Compound	Space group	Theory	Result
K3Tm2YSe6	C2/m	r²SCAN+rVV10	volume of the conventional unit cell (24 atoms) 670.3 Å³; volume per atom 27.93 Å³
YVO3	Pnma	r²SCANh	volume of the unit cell (20 atoms) 223.8 Å³
V2Mn3Co	R-3m	SevenNet-0 (machine-learned potential)	volume of the unit cell (hexagonal axes) 208.9 Å³; number of atoms in the cell 18
Mg2Cd2Se3Te	P3m1	r2SCAN meta-GGA	unit cell volume 234.2 Å³; number of formula units Z 1; volume per atom 29.28 Å³
La3Si5	P-62c	r2SCAN meta-GGA	volume of the unit cell 377.0 Å³; number of atoms in the cell 16
CsNpO4	Pbcm	r2SCAN meta-GGA	volume of the conventional unit cell (Z = 4) 441.4 Å³; volume per atom 18.39 Å³
In10N2As5PSb2	Pm	PET-OMAD-S (machine-learned potential)	conventional cell volume 526.1 Å³; number of formula units Z 1; volume per atom 26.31 Å³
WNi2	Cmcm	MACE-MPA-0 (machine-learned potential)	unit cell volume (12 atoms) 150.3 Å³
antiperovskite rubidium auride oxide	Pm-3m	PW91	unit cell volume 175.9 Å³; number of formula units Z 1; volume per atom 35.19 Å³
Fe2CoPt3Ni2	Pmm2	MACE-MPA-0 (machine-learned potential)	unit cell volume (8 atoms) 105.8 Å³
Mg16Cd7SnTe8Se16	Pm	HSEsol	conventional cell volume 1382 Å³; number of atoms in the cell 48
Pt3Ni2Au	P4/mmm	SevenNet-0 (machine-learned potential)	conventional cell volume (Z = 1) 87.91 Å³; volume per atom 14.65 Å³
Zn3CoSe4	Pmc21	r2SCAN meta-GGA	unit cell volume (Z = 2) 358.7 Å³
Sc3Ru2Ni	P4/mmm	DFT (PBEsol)	cell volume (6 atoms) 93.94 Å³; volume per atom 15.66 Å³
C40 chromium disilicide	P6222	AM05	unit cell volume 103.7 Å³; number of atoms in the cell 9
MgCuZn3O5	Imm2	HISS	unit-cell volume (20 atoms) 233.5 Å³
ZrCuAgIn	F-43m	r2SCAN meta-GGA	unit-cell volume (16 atoms) 285.9 Å³
Ni2Pd3Cu	P-3m1	r2SCAN meta-GGA	volume of the unit cell (Z = 1) 79.38 Å³
CuGa2VN4	P2221	r2SCAN meta-GGA	cell volume V 889.6 Å³; number of atoms in the cell 80; volume per atom 11.12 Å³
Pt2Mo-type VNi2	Immm	GAM	unit cell volume (Z = 2) 69.12 Å³; volume per atom 11.52 Å³
ordered PbZr0.5Ti0.5O3	I4/m	DFT (PBE)	conventional cell volume 268.9 Å³; number of atoms in the cell 20
RbTl3La2In2O8	C2/m	r2SCAN meta-GGA	unit cell volume (32 atoms) 558.8 Å³
PrMgNi4	F-43m	r2SCAN meta-GGA	cell volume V 349.7 Å³; number of atoms in the cell 24; volume per atom 14.57 Å³
Mg6ZnMnO8	P4/mmm	r²SCAN+U	volume of the unit cell (16 atoms) 153.9 Å³